Calculated properties

Calculations on cubic Cu4HfSc (F-43m, cubic) with r2SCAN yield a plasma frequency of 4.36 eV, a rms Fermi velocity of 3.80 ×10⁵ m/s and a resistivity times mean free path of 10.3 ×10⁻¹⁶ Ω m².
Calculations on triclinic HfO28Si8TcY6 (P1, triclinic) with r2SCAN (remark: the magnetic order is undecided) yield a largest atomic moment of 3.42 μB, a magnetisation of 0.10 T and a lead of parallel spins over the best other order of 0.0 meV per magnetic atom.
Calculations on Pb2P2Se6 (P21/c) with r2SCAN+rVV10 yield a mean Bader basin volume (Pb) of 24.9 Å³, a mean Bader basin volume (P) of 14.7 Å³ and a mean Bader basin volume (Se) of 30.2 Å³.
With PBEsol, we obtain for rhombohedral AlCoNiTa (R-3m, rhombohedral) (2 + 2 superlattice) a bulk modulus of 214 GPa.
With r2SCAN shifted to the HSE06 gap + spin-orbit coupling, we obtain for tetragonal AcBi2BrO4 (P4/mmm, tetragonal) a calculated onset above band gap of 1.00 eV, an onset of direct absorption at 10 per μm of 3.24 eV, a direct absorption at 589 nm of 0.00 per μm and an efficiency of an ideal solar cell 0.5 μm thick by direct absorption of 4.8 %.
Calculations on cubic Bi2NaO6Sb (Pa-3, cubic) (gap: HSE06, wavelength: 193, period: 100, width: 30, height: 150) with Meep, on r2SCAN+U with the gap of HSE06 yield a wire-grid extinction ratio at 193 nm of 32.6 dB and a wire-grid transmittance at 193 nm of 22 %.
With r2SCAN, we obtain for orthorhombic HfTiZr6 (Amm2, orthorhombic) a field gradient Vzz (Hf) of 10.1 ×10²¹ V/m², a field gradient's asymmetry (Hf) of 0.11, a quadrupole coupling size (Hf) of 824 MHz, a highest NQR line (Hf) of 176 MHz, a field gradient Vzz (Ti) of 1.53 ×10²¹ V/m² and a field gradient's asymmetry (Ti) of 0.07.
With r2SCAN+rVV10, we obtain for tetragonal Ba3MnS5 (I4/mcm, tetragonal) an electron mass (in the ab plane) of 5.6 m_e and an electron mass (along c) of 1.6 m_e.